First-principles data

Crystal & Symmetry & System & Method & Remark & Result \\
\hline
ordered Hf0.5Zr1.5BiP & P3m1 & - & DFT-r2SCAN & - & ω_p 2.32 eV; Fermi velocity v_F (rms) 4.24 ×10⁵ m/s; figure of merit ρ_0λ 43.8 ×10⁻¹⁶ Ω m²; lowest Drude plasma frequency 2.07 eV; largest principal value of ω_p 2.43 eV; electrical resistivity times electron mean free path (ρ·λ) for transport along the best axis 39.5 ×10⁻¹⁶ Ω m² \\
Li3Mg2UO6 & C2/m & - & r2SCAN+U & - & electron density-of-states effective mass 8.1 m_e; effective density of states for electrons at T = 300 K 5.7e+20 cm^-3; E(next same-spin CB) − E(lowest CB) 0.00 eV; opposite-spin CB edge relative to the overall CB minimum 0.08 eV; hole effective mass 49 m_e; m_h* (DOS) 18 m_e \\
FrCaBr3 & Pm-3m & - & r2SCAN+rVV10 & - & Ca–Br nearest-neighbor distance 2.84 Å; Fr–Br nearest-neighbor distance 4.01 Å \\
Fe2Co2NiAl5 & P4/mmm & - & DFT-r2SCAN & - & heat of formation -0.43 eV atom⁻¹ \\
Ni5AgIn9 & P31m & neutral In_{Ni} (next to 8 In and 3 Ni), calculated in a cell of 30 atoms & DFT-PBEsol & - & density of electronic states g(E) within roughly 0.4 eV on either side of the Fermi level 0.280 states/eV per atom \\
Zr4Ir2N & Fd-3m & - & DFT-r2SCAN & - & heat of formation -1.20 eV atom⁻¹ \\
Ag0.2B9Fe75.8Nb2Si13 metallic glass & - & - & DFT-r2SCAN & a learned potential made the glass & mass density (ρ) 7.09 g/cc \\
Eu3Au & Pnma & - & DFT-r2SCAN & - & Fermi-level density of states g(E_F) in the presence of SOC 1.13 per eV per atom \\
Mg3Pt4In4 & Immm & - & DFT-r2SCAN & - & Pt 5d contribution to N(E_F) in states per eV per Pt atom 0.27; In 5s contribution to N(E_F) in states per eV per In atom 0.10; In 5p contribution to N(E_F) in states per eV per In atom 0.39 \\
a-(In2O3)0.71(ZnO)0.29 & - & - & r2SCAN+rVV10 & a learned potential made the glass; this method failed its lab check; its conductivities tend to be low & κ_AF(100 K) 0.467 W/(m·K); κ_AF(150 K) 0.609 W/(m·K); κ_AF(200 K) 0.707 W/(m·K); κ_AF(250 K) 0.772 W/(m·K); κ_AF(400 K) 0.869 W/(m·K); κ_AF(500 K) 0.897 W/(m·K) \\
GaPaV2O8 & Cmmm & - & DFT-r2SCAN & - & V–O nearest-neighbor distance 1.85 Å; Ga–O nearest-neighbor distance 1.98 Å; Pa–O nearest-neighbor distance 2.08 Å \\
SrFeRuO6 & P312 & evaluated at temperature T = 600 K & r2SCAN+U & - & lattice thermal conductivity κ_L in the a direction 4.4 W/(m·K); κ_L,b 4.4 W/(m·K); lattice thermal conductivity along the c axis 2.1 W/(m·K) \\